Calculated properties

Compound; Symmetry; Method; Cell volume (Z = 4) [Å³]; Volume per atom [Å³]
SnMgO3; Pnma; rigid-ion Morse (force field); 221.1; 11.05